DFT results

According to r2SCAN, manganese iron scandium oxide (MnFeSc$_{2}$O$_{6}$) (P31m) has a volume of the conventional unit cell (Z = 3) of 329.1 Å³ and a volume per atom of 10.97 Å³.
According to SevenNet-l3i5 (machine-learned potential), titanium cobalt palladium germanide (Ti$_{2}$CoPd$_{3}$Ge$_{3}$) (Amm2) has a volume of the unit cell (Z = 2) of 276.2 Å³.
According to optB88-vdW, Ag2Pd3Zn (P4/mmm) has a conventional cell volume (6 atoms) of 94.30 Å³ and a volume per atom of 15.72 Å³.
According to PBEsol, B$_{13}$P$_{2}$ (R$\bar{3}$m) has a unit cell volume (hexagonal axes) of 399.1 Å³ and a number of atoms in the cell of 45.
According to r2SCAN, titanium tantalum carbide (Ti$_{6}$TaC$_{7}$) (R$\bar{3}$) has a unit cell volume (hexagonal axes, Z = 3) of 432.2 Å³.
At the PBEsol level, Ca$_{3}$NSb (Pm$\bar{3}$m) shows a unit cell volume (5 atoms) of 111.3 Å³ and a volume per atom of 22.26 Å³.
According to rVV10, B2 ZrRu (Pm-3m) has a unit cell volume (Z = 1) of 35.76 Å³ and a volume per atom of 17.88 Å³.
According to PET-MAD-S 1.6 (machine-learned potential), gallium aluminum nitride (Ga$_{3}$Al$_{2}$N$_{5}$) (Imm2) has a volume of the conventional unit cell (20 atoms) of 219.9 Å³ and a volume per atom of 11.00 Å³.